Calculated properties

Calculations on As2NbSn2Ti (P4mm, No. 99) with TM (remark: doubtful: the cell isn't fully relaxed) yield a unit cell volume (Z = 1) of 116.8 Å³. With DFT (PBE), we obtain for Pb3Sn2S4Se (R3m) a unit cell volume (hexagonal axes) of 805.3 Å³, a number of atoms in the cell of 30 and a volume per atom of 26.84 Å³. With r²SCAN+rVV10, we obtain for Se4SnZr (Imm2, No. 44) a unit cell volume (Z = 2) of 318.7 Å³ and a volume per atom of 26.56 Å³. Calculations on CaS3Sr2 (P-3m1, No. 164) with DFT (PBEsol) yield a unit cell volume of 150.7 Å³ and a number of atoms in the cell of 6. With B3LYP, we obtain for Hg7Mg8O16Sn (C2/m, No. 12) a unit cell volume of 892.2 Å³, a number of formula units Z of 2 and a volume per atom of 13.94 Å³. Calculations on Cd2GeSiO6 (R3) with DFT-LDA yield a unit cell volume (hexagonal axes) of 319.7 Å³ and a number of formula units Z of 3. Calculations on GeN2OTi (Cc, No. 9) with DFT (PBEsol) yield a unit cell volume of 308.3 Å³ and a number of formula units Z of 4. Calculations on CoTi7 (Im-3m, No. 229) with hybrid DFT (HSE06) yield a unit cell volume (16 atoms) of 253.3 Å³ and a volume per atom of 15.83 Å³.